DFT results

Formula; Symmetry; Functional; Result
alpha-cristobalite SiO2; -; Vashishta (force field); "cell volume V 162.6 Å³; number of formula units Z 4"
orthorhombic TaNb2CN2; Amm2, No. 38; DFT (PBEsol); "cell volume V 129.9 Å³; number of formula units Z 2"
tetragonal Ba2PdAu3Ga4; P-4m2, No. 115; r2SCAN+SOC; "cell volume V 222.6 Å³; number of atoms in the cell 10; volume per atom 22.26 Å³"
C6H10Br2N2Pt; P21/c; r2SCAN+D3(BJ); "cell volume V (Z = 4) 975.9 Å³; volume per atom 11.62 Å³"
xenotime-type LuPO4; -; vdW-DF3-opt2; "cell volume V 277.2 Å³; number of atoms in the cell 24"
tetragonal RbNaIn2Si2; P4mm, No. 99; DFT (r2SCAN); "cell volume V 172.0 Å³; number of formula units Z 1"
B3PAsSb; P3m1; PBEsol+D3(BJ); "cell volume V (6 atoms) 83.52 Å³; volume per atom 13.92 Å³"
trigonal Mg3CdZn4O8; P3m1, No. 156; MACE-MPA-0 (machine-learned potential); "cell volume V 204.8 Å³; number of formula units Z 1"